First-principles data

1. Mg3Se2S (Cc), interstitial S: r²SCAN+rVV10 with HSE06 band edges (remark: further charges may be stable) (2-/0) transition level above the valence band 3.00 eV, (2-/0) transition level below the conduction band 0.85 eV
2. TbSF (P4/nmm, tetragonal), Cl-for-S substitution: r²SCAN with HSE06 band edges (remark: further charges may be stable; Its formation energy is below zero at every Fermi level, so either the crystal takes up this defect in bulk, or a competing phase that would limit it isn't listed; 4f levels left out) (0/1+) donor level above the valence band 2.15 eV, (0/1+) donor level below the conduction band 0.02 eV